{"formula": "Sr₃NiFe₂O₉", "sg": "P-3m1", "xc": "r2SCAN+U", "remark": "metallic, and in good metals electrons carry most of the heat", "B/G": 1.58, "longitudinal wave speed cL [km/s]": 6.96, "vt [km/s]": 4.08, "Debye sound velocity vD [km/s]": 4.52, "Debye temperature TD [K]": 601, "κ_min [W/m-K]": 1.7}
{"formula": "Mo₃CrB₄", "sg": "Amm2", "xc": "r2SCAN", "magnetic moment at the Cr site [Bohr magnetons]": 1.80}
{"formula": "Zr₄Ir₂N", "sg": "Fd-3m", "xc": "r2SCAN", "bulk modulus [GPa]": 195}
{"formula": "Ba3Si2P4", "sg": "C2/c", "case": "at 300 K", "xc": "r2SCAN+rVV10", "frequency ω at which the normalized cumulative κL of 100 nm grains reaches 50% [cm^-1]": 54, "frequency ω at which the normalized cumulative κL of 100 nm grains reaches 90% [cm^-1]": 166}
{"formula": "AlWO₄", "sg": "C2/m", "case": "(2 0 -1)-oriented surface, O termination above O and Al, from the bulk band edges", "xc": "HSE06", "conduction band minimum below the vacuum level [eV]": 5.35}
{"formula": "Ta2VMo6", "sg": "C2/m", "xc": "r2SCAN", "reflectivity at 450 nm [%]": 59, "reflectivity at 550 nm [%]": 59, "reflectivity at 633 nm [%]": 61, "reflectivity at 650 nm [%]": 61}
{"formula": "SrPt₂Zn₄", "sg": "P4₂/mnm", "case": "neutral native strontium interstitial, 28-atom cell, from the pure elements", "xc": "r2SCAN-L", "remark": "doubtful: it includes the strain energy of another functional's geometry", "defect formation energy [eV]": 4.02}
{"formula": "Ca₄Ni₃C₅", "sg": "C2/m", "xc": "r2SCAN", "remark": "metallic, and in good metals electrons carry most of the heat", "B/G": 2.47, "longitudinal wave speed cL [km/s]": 6.17, "vt [km/s]": 3.16, "Debye sound velocity vD [km/s]": 3.54, "Debye temperature TD [K]": 423, "κ_min [W/m-K]": 1.1}
{"formula": "SrLa3MgAlO8", "sg": "Amm2", "xc": "r2SCAN", "highest thickness-shear piezoelectric coupling K² [%]": 0.7, "maximum e31,f [C/m²]": 0.57, "highest figure of merit for piezoelectric energy harvesting [GPa]": 1.3}
{"formula": "α-Al₄SiC₄", "case": "Al 2p3/2 core level", "xc": "HSE06", "binding energy below the valence band edge [eV]": 72.19}
{"formula": "PuRu2SiC", "sg": "Cmcm", "xc": "r2SCAN", "DOS-weighted average of E − EF over occupied Si 3p states [eV]": -3.67, "number of electrons in occupied 2p states per C atom": 2.9, "DOS-weighted average of E − EF over occupied C 2p states [eV]": -4.25}
{"formula": "NbMnRuGe", "sg": "F-43m", "xc": "r2SCAN", "B/G": 2.22, "longitudinal wave speed cL [km/s]": 6.39, "vt [km/s]": 3.39, "Debye sound velocity vD [km/s]": 3.79, "Debye temperature TD [K]": 470, "κ_min [W/m-K]": 1.3}